{"formula": "NiCe", "sg": "No. 63", "xc": "DFT-r2SCAN", "volume of the unit cell [Å³]": 164.0, "number of atoms in the cell": 8}